The (001) facet of MgCoGe (magnesium cobalt germanide) [P4/nmm] was studied in RPBE, where its C adsorption energy (RPBE) equals 3.47 eV, its DFT-RPBE CH3 adsorption energy equals 0.77 eV and its RPBE adsorption energy of C relative to that of CH3 equals 2.70 eV.